Ca7Ni4Ge13 [P4/m] by r2SCAN → energy above hull (E_hull) 54 meV/atom, cohesive energy 4.01 eV per atom, density of states at the Fermi level 0.42 per eV per atom, unrenormalised electronic heat capacity coefficient 23.5 mJ/(mol K²), D_calc 5.30 g/cm^3
Pd2Al3Sn [Pn-3m] by r2SCAN → mean linear expansion coefficient α at 300 K 10.34 ppm/K, Grüneisen parameter at 300 K 1.731, heat capacity at 300 K under constant pressure 143.10 J/(mol K), entropy at 298.15 K 188.46 J/(mol K)
MnGaTeO6 [C2/c] by r²SCAN+U → heat capacity at constant volume (50 K) 16.2 J/(mol K), heat capacity at constant volume (100 K) 54.0 J/(mol K), heat capacity at constant volume (200 K) 122.4 J/(mol K), heat capacity at constant volume (298 K) 162.9 J/(mol K), heat capacity at constant volume (600 K) 205.2 J/(mol K), heat capacity at constant volume (1000 K) 216.9 J/(mol K)
CaRhPtGa2 [P4/nmm], (100) surface, 4.2 Å film by PBEsol+DMFT → Sommerfeld parameter γ 8.205 mJ/(mol K²)
La3PtIn [P21/m] by r2SCAN → energy above hull (E_hull) 100 meV/atom, cohesive energy 4.70 eV per atom, density of states at the Fermi level 1.04 per eV per atom, unrenormalised electronic heat capacity coefficient 12.25 mJ/(mol K²), D_calc 7.83 g/cm^3, formation energy with SOC -0.723 eV per atom
Mg14ZrNi [P-6m2] by r2SCAN → energy above hull (E_hull) 109 meV/atom, cohesive energy 2.09 eV per atom, density of states at the Fermi level 0.37 per eV per atom, unrenormalised electronic heat capacity coefficient 13.9 mJ/(mol K²), D_calc 2.40 g/cm^3
Cs2KCu2Cl6 [C2/m] by r²SCAN+rVV10 → energy above hull (E_hull) 49 meV/atom, cohesive energy 3.29 eV per atom, density of states at the Fermi level 0.62 per eV per atom, unrenormalised electronic heat capacity coefficient 16.2 mJ/(mol K²), D_calc 3.13 g/cm^3
La2TiS5 [Pnma] by r2SCAN → S_vib(50 K) 18.4 J/(mol K), S_vib(100 K) 69.6 J/(mol K), S_vib(200 K) 166.4 J/(mol K), S_vib(298 K) 236.0 J/(mol K), S_vib(600 K) 369.6 J/(mol K), S_vib(1000 K) 469.6 J/(mol K)
BaLaNi2As2 [P-3m1] by PBEsol+DMFT → Sommerfeld parameter γ 7.134 mJ/(mol K²)
Pb2Ge(SeO3)4 [P21/c] by r2SCAN → S_vib(50 K) 53 J/(mol K), S_vib(100 K) 146 J/(mol K), S_vib(200 K) 312 J/(mol K), S_vib(298 K) 443 J/(mol K), S_vib(600 K) 726 J/(mol K), S_vib(1000 K) 956 J/(mol K)
Pd3Ag [Pmm2] by r2SCAN → energy above hull (E_hull) 32 meV/atom, cohesive energy 3.80 eV per atom, density of states at the Fermi level 1.23 per eV per atom, unrenormalised electronic heat capacity coefficient 11.64 mJ/(mol K²), D_calc 11.44 g/cm^3
Ca6MgIn5 [Cmmm] by r2SCAN → energy above hull (E_hull) 4 meV/atom, cohesive energy 2.70 eV per atom, density of states at the Fermi level 0.46 per eV per atom, unrenormalised electronic heat capacity coefficient 13.1 mJ/(mol K²), D_calc 4.07 g/cm^3
Sr2VS4 [I4/mmm] by PBEsol+DMFT → Sommerfeld parameter γ 24.710 mJ/(mol K²)
MgInCrO4 [P4122] by r²SCAN+U → heat capacity at constant volume (50 K) 11.9 J/(mol K), heat capacity at constant volume (100 K) 40.6 J/(mol K), heat capacity at constant volume (200 K) 98.7 J/(mol K), heat capacity at constant volume (298 K) 130.2 J/(mol K), heat capacity at constant volume (600 K) 161.7 J/(mol K), heat capacity at constant volume (1000 K) 169.4 J/(mol K)
Sr2AuGe2 [C2/m] by r2SCAN → energy above hull (E_hull) 4 meV/atom, cohesive energy 3.69 eV per atom, density of states at the Fermi level 0.44 per eV per atom, unrenormalised electronic heat capacity coefficient 5.20 mJ/(mol K²), D_calc 6.46 g/cm^3, formation energy with SOC -0.749 eV per atom
non-crystalline hafnium lanthanum strontium oxide (Hf0.58La0.34Sr0.08O1.75) by r²SCAN+rVV10 (remark: a learned potential made the glass) → vibrational entropy at 300 K 2.78 k_B per atom, vibrational zero-point energy 59.7 meV/atom